{"compound": "monoclinic LiBaPrO3", "space_group": "P2_1/m, #11", "method": "DFT (r2SCAN)", "DOS effective mass m_d* of the conduction band [m0]": 0.84, "effective density of states for electrons at T = 300 K [per cm³]": 1.9e+19, "CB1–CB2 separation [eV]": 0.71, "m_h* [m0]": 2.0, "valence band DOS mass [m0]": 3.0, "effective density of states in the valence band at 300 K [per cm³]": 1.3e+20}
{"compound": "RuIBr2", "space_group": "Amm2", "method": "r2SCAN+rVV10", "spectral extent of optical hyperbolicity [eV]": 0.00, "average interband ε₂ between 800 and 2500 nm": 1.3}